Task: estimate the VASP (PBE+U) result for the Hg defect in 1e17 cm⁻³ doped Ga19In17N36 of thickness 400 nm.
Answer: trap level above the valence band edge 0.7167 eV

Task: estimate the VASP (PBE+U) result for 30-nm-thick Ba-doped Ga25In11N36.
Answer: trap level above the valence band edge 0.9954 eV, barrier to non-radiative electron capture 0.323 eV, log10(τ_SRH) -6.06 s and internal quantum efficiency at 1000 A/cm² 63.5 %